Computed values

- Ge(100) covered by RhIn: r2SCAN with HSE06 band edges (remark: this method failed its lab check) electron Schottky barrier 0.66 eV, hole Schottky barrier -0.01 eV
- Pm-3m NbRh3(110) on Pm-3m Ca3PN(110): r2SCAN+rVV10 with HSE06 band edges (remark: this method failed a lab check: a barrier's change between two metals on one substrate) electron Schottky barrier 0.84 eV, hole Schottky barrier 0.78 eV
- Si(110) covered by Be₂Fe: r2SCAN with HSE06 band edges (remark: this method failed its lab check) electron Schottky barrier 0.40 eV, hole Schottky barrier 0.72 eV
- AuSn(0001) on top of YNbO₄(010): r2SCAN+rVV10 with HSE06 band edges (remark: this method failed a lab check: a barrier's change between two metals on one substrate) electron Schottky barrier 0.836 eV, hole Schottky barrier 4.35 eV
- InAlAs₂(001) covered by WGe₂: r2SCAN with HSE06 band edges (remark: this method failed a lab check: a barrier's change between two contacts on one III–V crystal; this method failed a lab check: a barrier's change between two nitrides or other such compounds on Si or Ge) electron Schottky barrier 0.56 eV, hole Schottky barrier 0.80 eV
- Ru(0001) on top of MgCO₃(10−14) (calcite type): r2SCAN+rVV10 with HSE06 band edges electron Schottky barrier 2.82 eV
- Fe(110) on Na2O(110) (antifluorite structure): r2SCAN+rVV10 with HSE06 band edges electron Schottky barrier 0.568 eV
- R-3m Y2C(0001) on P4/nmm BiOF(001), fit 2: r2SCAN+rVV10 with HSE06 band edges (remark: this method failed a lab check: a barrier's change between two metals on one substrate) electron Schottky barrier 1.00 eV, hole Schottky barrier 3.20 eV
- Ga₂AsP(110) covered by NiGe: r2SCAN with HSE06 band edges (remark: this method failed a lab check: a barrier's change between two contacts on one III–V crystal; this method failed a lab check: a barrier's change between two nitrides or other such compounds on Si or Ge) electron Schottky barrier 1.13 eV, hole Schottky barrier 0.68 eV
- SrPd₅(0001) on top of Ge(111): r2SCAN+rVV10 with HSE06 band edges (remark: this method failed a lab check: a barrier's change between two metals on one substrate) electron Schottky barrier 0.63 eV, hole Schottky barrier 0.04 eV
- Mo2S3 on AlGaN2(0001): r2SCAN with HSE06 band edges (remark: this method failed its lab check) electron Schottky barrier 1.24 eV, hole Schottky barrier 2.94 eV
- Si(111) covered by Ta₂Si, with Ti segregation: r2SCAN with HSE06 band edges (remark: this method failed its lab check) electron Schottky barrier 0.50 eV, hole Schottky barrier 0.62 eV
- amorphous Si0.6Ba0.4O1.6 on Si3Ge: r2SCAN with hybrid band edges (remark: a learned potential made the glass; this method failed its lab check) ΔEc (Si₀.₆Ba₀.₄O₁.₆ relative to Si₃Ge) 2.31 eV, ΔEv (Si₃Ge relative to Si₀.₆Ba₀.₄O₁.₆) 4.079 eV
- ZrN(100) on top of GaP(110): r2SCAN+rVV10 with HSE06 band edges (remark: this method failed a lab check: a barrier's change between two metals on one substrate) electron Schottky barrier 1.53 eV, hole Schottky barrier 0.68 eV
- InP(100) covered by CoGa: r2SCAN with HSE06 band edges (remark: this method failed a lab check: a barrier's change between two contacts on one III–V crystal; this method failed a lab check: a barrier's change between two nitrides or other such compounds on Si or Ge) electron Schottky barrier 0.39 eV, hole Schottky barrier 0.94 eV
- Si(111) covered by Mo₅Si₃, with Sc segregation: r2SCAN with HSE06 band edges (remark: this method failed its lab check) electron Schottky barrier 0.25 eV, hole Schottky barrier 0.86 eV